| Formula | Symmetry | observed | Theory | Result |
|---|---|---|---|---|
| Tl2SiSe3 | P-1 | Tl2SiSe3 (phase not stated): band gap 2.1 eV | HSE06 | calculated least direct gap 2.21 eV; calculated band gap with spin-orbit coupling 1.96 eV; calculated least direct gap with spin-orbit coupling 2.05 eV |
| RbAg2NbBr8 | P-1 | - | HSE06 | calculated least direct gap 0.75 eV; calculated band gap with spin-orbit coupling 0.74 eV; calculated least direct gap with spin-orbit coupling 0.74 eV |
| PbEuTe2 | P4/mmm | - | HSE06 | calculated least direct gap 1.33 eV |
| FePb₄Sb₃O₁₃ | #160 | - | HSE06 | calculated least direct gap 2.33 eV; calculated band gap with spin-orbit coupling 2.18 eV |
| Sn₂K₂S₅ | #15 | - | optB86b-vdW | calculated least direct gap 1.66 eV |
| Ra₂H₃Cl | #164 | - | r²SCAN | calculated least direct gap 3.14 eV; calculated band gap with spin-orbit coupling 2.88 eV |
| SrPH | R3m | - | HSE06 | calculated least direct gap 2.54 eV; calculated band gap with spin-orbit coupling 1.52 eV |
| C6H10EuN3O11P2 | C2/c | - | HSE06 | calculated least direct gap 2.99 eV |